First-principles data

| compound | symmetry | functional | result |
|---|---|---|---|
| SrPt2As | I-42d | PBEsol | volume of the conventional unit cell (Z = 4) 415.8 Å³ |
| Cu9Ta16O48 | Fmmm | r2SCAN | volume of the conventional unit cell 3413 Å³; number of formula units Z 4 |